Calculated properties

Within r2SCAN+U+rVV10, tetragonal Ag₅MnCl₈ (space group I4̄) is found to have a main component Vzz of the EFG tensor at Mn of 7.31 ×10²¹ V/m², an asymmetry parameter of the electric field gradient at Mn of 0.00, an unsigned quadrupole coupling constant (QCC) of Mn of 58.4 MHz and a highest pure quadrupole resonance frequency of manganese of 17.5 MHz.
Within r2SCAN+U, Cs3WF6 (space group P4/mnc) is found to have a main component Vzz of the EFG tensor at W of 2.08 ×10²¹ V/m² and an asymmetry parameter of the electric field gradient at W of 0.00.
Within DFT-r2SCAN, NiTeSe (space group Pmn21) is found to have a main component Vzz of the EFG tensor at Ni of 1.69 ×10²¹ V/m², an asymmetry parameter of the electric field gradient at Ni of 0.69, an unsigned quadrupole coupling constant (QCC) of Ni of 6.60 MHz, a highest pure quadrupole resonance frequency of nickel of 3.55 MHz, a main component Vzz of the EFG tensor at Te of 56.0 ×10²¹ V/m² and an asymmetry parameter of the electric field gradient at Te of 0.23.
Within DFT-r2SCAN, monoclinic Ag₅OF₅ (space group C2/m) is found to have a main component Vzz of the EFG tensor at O of -8.23 ×10²¹ V/m², an asymmetry parameter of the electric field gradient at O of 0.20, an unsigned quadrupole coupling constant (QCC) of O of 5.09 MHz and a highest pure quadrupole resonance frequency of oxygen of 1.52 MHz.
orthorhombic TiWTc (space group Cmcm) was studied in DFT-r2SCAN, where its main component Vzz of the EFG tensor at Ti equals -0.75 ×10²¹ V/m², its asymmetry parameter of the electric field gradient at Ti equals 0.34, its unsigned quadrupole coupling constant (QCC) of Ti equals 4.47 MHz, its highest pure quadrupole resonance frequency of titanium equals 0.946 MHz, its main component Vzz of the EFG tensor at W equals 6.70 ×10²¹ V/m² and its asymmetry parameter of the electric field gradient at W equals 0.31.
cubic YZnF₆ (space group Fm3̄m) was studied in DFT-r2SCAN, where its main component Vzz of the EFG tensor at Y equals 0.00 ×10²¹ V/m², its main component Vzz of the EFG tensor at Zn equals 0.00 ×10²¹ V/m², its main component Vzz of the EFG tensor at F equals 14.4 ×10²¹ V/m² and its asymmetry parameter of the electric field gradient at F equals 0.00.
NaLaSe4 (space group P4/nbm) was studied in r2SCAN+rVV10, where its main component Vzz of the EFG tensor at Na equals 0.106 ×10²¹ V/m², its asymmetry parameter of the electric field gradient at Na equals 0.00, its unsigned quadrupole coupling constant (QCC) of Na equals 0.266 MHz, its highest pure quadrupole resonance frequency of sodium equals 0.133 MHz, its main component Vzz of the EFG tensor at La equals 0.62 ×10²¹ V/m² and its asymmetry parameter of the electric field gradient at La equals 0.00.
Within r2SCAN+rVV10, C9H15F6N3O3PRe (space group P21) is found to have a main component Vzz of the EFG tensor at Re of -5.04 ×10²¹ V/m², an asymmetry parameter of the electric field gradient at Re of 0.68, an unsigned quadrupole coupling constant (QCC) of Re of 236 MHz, a highest pure quadrupole resonance frequency of rhenium of 65.9 MHz, a main component Vzz of the EFG tensor at P of 0.49 ×10²¹ V/m² and an asymmetry parameter of the electric field gradient at P of 0.35.
KScNb6Cl18 (space group R3) was studied in DFT-r2SCAN, where its main component Vzz of the EFG tensor at K equals -0.07 ×10²¹ V/m², its asymmetry parameter of the electric field gradient at K equals 0.00, its unsigned quadrupole coupling constant (QCC) of K equals 0.102 MHz, its highest pure quadrupole resonance frequency of potassium equals 0.051 MHz, its main component Vzz of the EFG tensor at Sc equals -0.23 ×10²¹ V/m² and its asymmetry parameter of the electric field gradient at Sc equals 0.00.
Within DFT-r2SCAN, orthorhombic LaV₃O₉ (space group C222₁) is found to have a main component Vzz of the EFG tensor at La of 10.0 ×10²¹ V/m², an asymmetry parameter of the electric field gradient at La of 0.17, an unsigned quadrupole coupling constant (QCC) of La of 49.9 MHz and a highest pure quadrupole resonance frequency of lanthanum of 10.7 MHz.
monoclinic Ni₂PdSi₂ (space group C2/m) was studied in DFT-r2SCAN, where its main component Vzz of the EFG tensor at Pd equals 4.88 ×10²¹ V/m², its asymmetry parameter of the electric field gradient at Pd equals 0.52, its unsigned quadrupole coupling constant (QCC) of Pd equals 77.9 MHz and its highest pure quadrupole resonance frequency of palladium equals 22.3 MHz.
Within DFT-r2SCAN, orthorhombic ScFe₂GaC (space group Cmcm) is found to have a main component Vzz of the EFG tensor at Sc of 2.38 ×10²¹ V/m², an asymmetry parameter of the electric field gradient at Sc of 0.16, an unsigned quadrupole coupling constant (QCC) of Sc of 12.7 MHz, a highest pure quadrupole resonance frequency of scandium of 2.71 MHz, a main component Vzz of the EFG tensor at Fe of -4.14 ×10²¹ V/m² and an asymmetry parameter of the electric field gradient at Fe of 0.82.
Within r2SCAN+U, trigonal SrNiIrO₆ (space group P312) is found to have a main component Vzz of the EFG tensor at Sr of -7.64 ×10²¹ V/m², an asymmetry parameter of the electric field gradient at Sr of 0.03, an unsigned quadrupole coupling constant (QCC) of Sr of 56.3 MHz, a highest pure quadrupole resonance frequency of strontium of 9.39 MHz, a main component Vzz of the EFG tensor at Ni of -0.165 ×10²¹ V/m² and an asymmetry parameter of the electric field gradient at Ni of 0.85.
Within r2SCAN+rVV10, monoclinic FePd₂Te₆ (space group C2/m) is found to have a main component Vzz of the EFG tensor at Fe of -7.04 ×10²¹ V/m², an asymmetry parameter of the electric field gradient at Fe of 0.25, a main component Vzz of the EFG tensor at Pd of 1.54 ×10²¹ V/m², an asymmetry parameter of the electric field gradient at Pd of 0.77, an unsigned quadrupole coupling constant (QCC) of Pd of 24.6 MHz and a highest pure quadrupole resonance frequency of palladium of 6.76 MHz.
ScFeRuSi2 (space group I-4m2) was studied in DFT-r2SCAN, where its main component Vzz of the EFG tensor at Ru equals 2.22 ×10²¹ V/m², its asymmetry parameter of the electric field gradient at Ru equals 0.16, its unsigned quadrupole coupling constant (QCC) of Ru equals 24.7 MHz, its highest pure quadrupole resonance frequency of ruthenium equals 7.38 MHz, its main component Vzz of the EFG tensor at Si equals -0.53 ×10²¹ V/m² and its asymmetry parameter of the electric field gradient at Si equals 0.08.
Within DFT-r2SCAN, InPS4 (space group I-4) is found to have a main component Vzz of the EFG tensor at S of 17.1 ×10²¹ V/m², an asymmetry parameter of the electric field gradient at S of 0.91, an unsigned quadrupole coupling constant (QCC) of S of 28.7 MHz and a highest pure quadrupole resonance frequency of sulfur of 16.2 MHz.
monoclinic Ba₂SrMoO₆ (space group C2/m) was studied in DFT-r2SCAN, where its main component Vzz of the EFG tensor at Ba equals -6.18 ×10²¹ V/m², its asymmetry parameter of the electric field gradient at Ba equals 0.81, its unsigned quadrupole coupling constant (QCC) of Ba equals 35.2 MHz, its highest pure quadrupole resonance frequency of barium equals 19.5 MHz, its main component Vzz of the EFG tensor at Sr equals -2.78 ×10²¹ V/m² and its asymmetry parameter of the electric field gradient at Sr equals 0.52.
Within r2SCAN+rVV10, rhombohedral CaGe₃Br₈ (space group R3̄m) is found to have a main component Vzz of the EFG tensor at Ca of 0.46 ×10²¹ V/m², an asymmetry parameter of the electric field gradient at Ca of 0.00, an unsigned quadrupole coupling constant (QCC) of Ca of 0.458 MHz, a highest pure quadrupole resonance frequency of calcium of 0.098 MHz, a main component Vzz of the EFG tensor at Ge of 0.79 ×10²¹ V/m² and an asymmetry parameter of the electric field gradient at Ge of 0.09.
orthorhombic Ti₅RhIr₆ (space group Immm) was studied in DFT-r2SCAN, where its main component Vzz of the EFG tensor at Rh equals -2.88 ×10²¹ V/m².
monoclinic ZnTiV(PO₄)₃ (space group Cc) was studied in r2SCAN+U, where its main component Vzz of the EFG tensor at Zn equals -2.42 ×10²¹ V/m², its asymmetry parameter of the electric field gradient at Zn equals 0.34, its unsigned quadrupole coupling constant (QCC) of Zn equals 7.14 MHz, its highest pure quadrupole resonance frequency of zinc equals 2.09 MHz, its main component Vzz of the EFG tensor at Ti equals -0.49 ×10²¹ V/m² and its asymmetry parameter of the electric field gradient at Ti equals 0.58.
Hf2VPtN (space group P4/mmm) was studied in DFT-r2SCAN, where its main component Vzz of the EFG tensor at Hf equals -25.1 ×10²¹ V/m², its asymmetry parameter of the electric field gradient at Hf equals 0.00, its unsigned quadrupole coupling constant (QCC) of Hf equals 2045 MHz, its highest pure quadrupole resonance frequency of hafnium equals 438 MHz, its main component Vzz of the EFG tensor at V equals -9.67 ×10²¹ V/m² and its asymmetry parameter of the electric field gradient at V equals 0.00.
Within r2SCAN+rVV10, orthorhombic Sn₂GeSe₃ (space group Immm) is found to have a main component Vzz of the EFG tensor at Sn of -1.27 ×10²¹ V/m², a main component Vzz of the EFG tensor at Ge of 2.62 ×10²¹ V/m², an asymmetry parameter of the electric field gradient at Ge of 0.04, an unsigned quadrupole coupling constant (QCC) of Ge of 12.4 MHz and a highest pure quadrupole resonance frequency of germanium of 2.07 MHz.
Within DFT-r2SCAN, orthorhombic La₂NiRu₂ (space group Immm) is found to have a main component Vzz of the EFG tensor at La of -11.2 ×10²¹ V/m², an asymmetry parameter of the electric field gradient at La of 0.76, an unsigned quadrupole coupling constant (QCC) of La of 55.8 MHz, a highest pure quadrupole resonance frequency of lanthanum of 11.2 MHz, a main component Vzz of the EFG tensor at Ni of 3.27 ×10²¹ V/m² and an asymmetry parameter of the electric field gradient at Ni of 0.76.
Within r2SCAN+U, Li2CrO2F (space group P-3m1) is found to have a main component Vzz of the EFG tensor at F of -0.50 ×10²¹ V/m² and an asymmetry parameter of the electric field gradient at F of 0.20.